Calculated properties

Compound & Symmetry & Method & AFQMC correction to the cohesive energy [eV per atom] \\
\hline
Ca$_2$GeO$_4$ & P$\bar{3}$m1, No. 164 & AFQMC on cohesion (against r2SCAN) & -0.07 \\
GaMg$_2$SbO$_6$ & R3, No. 146 & AFQMC on cohesion (against r2SCAN) & -0.02 \\